With r2SCAN with HSE06 band edges, we obtain for Zn on Te's site in Zn2Te3O8 (space group C2/c) (site 4e at 0 0.87 0.25) (remark: further charges may be stable) a zero-phonon line energy E_ZPL for capture of an electron by the defect with charge -1 of 3.25 eV, a lattice relaxation energy for electron capture by the -1 charge state of 1.02 eV, an average phonon energy for electron capture in charge state -1 of 59 meV, a lower limit of the Huang-Rhys parameter for electron capture at q = -1 of 17.5, a classical electron capture barrier ΔEb (initial charge -1) of 1.21 eV and a luminescence band maximum for radiative capture of an electron by the defect with charge -1 of 2.23 eV.
Calculations on Se vacancy in Ag3InAl2Se6 (space group I-4) (site 8g at 0.23 0.26 0.12) with r2SCAN+rVV10 with HSE06 band edges yield a ZPL position for hole capture by a center of charge -1 of 1.66 eV, an E_rel (h⁺ capture at q = -1) of 0.25 eV, a mean energy of the phonons coupled to hole capture by a centre of charge -1 of 22 meV, a classical barrier for nonradiative hole capture in charge state -1 of 1.94 eV, a luminescence peak if a centre of charge -1 captures a hole radiatively of 1.40 eV and an emission linewidth at 300 K for hole capture by the -1 charge state of 0.28 eV.